DFT results

Calculations on a neutral interstitial hydrogen atom in orthorhombic Ti3Co5 (Pbam) (in the titanium-rich limit, using a cell of 32 atoms) with r2SCAN+rVV10 (remark: doubtful: it includes the strain energy of another functional's geometry) yield an E_form of -0.09 eV. With DFT-r2SCAN, we obtain for a neutral tellurium vacancy (site 2 of 2) in trigonal Ge6SSe3Te2 (P3m1) (vs. pure elements, 36 atoms/cell) an E_form of 2.33 eV. With DFT-r2SCAN, we obtain for a neutral chromium vacancy in murchisite (Cr5S6) (lattice site 2a (0 0 0.25), μ_Cr at the Cr-rich limit) an E_form of 0.30 eV. With r2SCAN+SOC, we obtain for neutral titanium on the iridium site in orthorhombic TiIrO4 (Pmn21) (vs. pure elements, 48 atoms/cell) an E_form of -7.00 eV. Calculations on neutral lanthanum on the magnesium site in tetragonal MgLa2YO (P4/mmm) (vs. pure elements, 40 atoms/cell) with r2SCAN+SOC yield an E_form of 0.81 eV. Calculations on a neutral Nb vacancy in Ba2InNbO6 (Fm-3m) (Nb-rich) with DFT-r2SCAN yield an E_form of 16.37 eV. Calculations on a neutral indium vacancy (site 4 of 6) in monoclinic In6AlP2As5 (Cm) (vs. pure elements, 42 atoms/cell) with DFT-HSE06 (remark: doubtful: it includes the strain energy of another functional's geometry) yield an E_form of 5.10 eV. Calculations on a neutral tellurium vacancy in orthorhombic Ba4Ag4Si2Te9 (Pbam) (8i site at (0.24, 0.06, 0.3), Te-rich conditions) with r2SCAN+rVV10 yield an E_form of 2.07 eV. With r2SCAN+rVV10, we obtain for a neutral sulfur vacancy in orthorhombic PbLaS (Pmmn) (S-rich conditions) an E_form of 4.82 eV. Calculations on a neutral potassium vacancy in hexagonal KZnSb (P-6m2) (vs. pure elements, 24 atoms/cell) with GAM (remark: doubtful) yield an E_form of 1.39 eV. With r2SCAN+U, we obtain for a neutral F vacancy in CaTiF5 (C2/c) (site 8f at 0.23 0.02 0.62, F-rich) an E_form of 6.29 eV. With DFT-r2SCAN, we obtain for a neutral Y vacancy in YBiO4 (P2/c) (Y-rich) an E_form of 14.24 eV. With MACE-MPA-0 (machine-learned potential), we obtain for a neutral barium vacancy in tetragonal BaCa3Se4 (P4/mmm) (vs. pure elements, 32 atoms/cell) an E_form of 4.51 eV. Calculations on a neutral gold vacancy in trigonal AuSnSb (P3m1) (vs. pure elements, 27 atoms/cell) with DFT-PBEsol (remark: doubtful: the cell, or its vacuum, may be too small for this result) yield an E_form of 0.74 eV. Calculations on a neutral iridium vacancy in tetragonal Ba2IrPtGe (P4/nmm) (vs. pure elements, 30 atoms/cell) with rev-vdW-DF2 (remark: doubtful: it includes the strain energy of another functional's geometry) yield an E_form of 0.85 eV. Calculations on a neutral aluminum vacancy (site 6 of 6) in tetragonal RuNiCu4Al6 (P4mm) (vs. pure elements, 48 atoms/cell) with DFT-PBEsol yield an E_form of 3.54 eV.